r2SCAN shifted to the HSE06 gap gives WSrON2 [Pmc21] a calculated onset energy in excess of the band gap E_g of 1.01 eV, a direct-transition absorption onset at α = 10 × 10⁴ cm⁻¹ of 2.54 eV, an absorption coefficient at 589 nm from direct transitions of 0.31 per μm and a maximum theoretical PV efficiency for a 0.5-micrometer-thick absorber (direct absorption only) of 9.2 %.
r²SCAN gives GaAlP2 [P3m1] (+2.4% shear strain between [1-100] and [0001]) a min. optical phonon freq. at Γ (imag. as negative) of 97.58 1/cm, an isotropic average of the lattice thermal conductivity tensor at 300 K of 56.24 W/(m K), an in-plane (⊥ c) lattice thermal conductivity at 300 K of 60.92 W/(m K), a lattice thermal conductivity in the c direction at 300 K of 46.90 W/(m K) and an isotopically pure lattice thermal conductivity κ_pure at 300 K, averaged over x, y and z of 57.58 W/(m K).
DD-RSH-CAM predicts that a sulfur interstitial (S_i) in yttrium thiophosphate [I41/acd] has a (2+/0) thermodynamic transition level above the valence band edge of 1.20 eV, a (2+/0) thermodynamic transition level below the conduction band edge of 2.55 eV, a (0/2-) thermodynamic transition level above the valence band edge of 2.91 eV and a (0/2-) thermodynamic transition level below the conduction band edge of 0.84 eV.
r2SCAN+rVV10 gives the potassium lithium cerium bromide KLiCeBr6 [P-31c] a K-site V_zz of -0.20 ×10²¹ V/m², a η of the EFG at K of 0.00, an absolute value of eQV_zz/h at the potassium nucleus of 0.292 MHz, a highest K NQR frequency of 0.146 MHz, a Li-site V_zz of -0.009 ×10²¹ V/m² and a η of the EFG at Li of 0.00.
HSE predicts that the aluminum niobium vanadium oxide AlNbVO6 [P42nm] has a maximum absolute site-projected moment within V spheres of 0.81 μB.
r2SCAN + spin-orbit coupling gives conduction-band electrons in AsS2 [P-1] a thermopower S with 1e+18 carriers/cm³ at 300 K of -601 μV K⁻¹, a thermopower S with 1e+19 carriers/cm³ at 300 K of -404 μV K⁻¹, a thermopower S with 1e+20 carriers/cm³ at 300 K of -218 μV K⁻¹ and a thermopower S with 1e+21 carriers/cm³ at 300 K of -74 μV K⁻¹.
HSE gives Na2CaVO9P2 [Pnma] a maximum absolute site-projected moment within V spheres of 0.73 μB and a maximum absolute site-projected moment within O spheres of 0.11 μB.
r2SCAN+rVV10 predicts that a random substitutional alloy of PbTe1−xSex (x = 0.743) [Fm-3m] has a ΔH_mix of 12.1 meV atom⁻¹, an interaction parameter Ω of 0.126 eV per shared site, a crystallographic density D_x of 8.19 g/cm3 and a (V − V_Vegard)/V_Vegard of 0.1 %.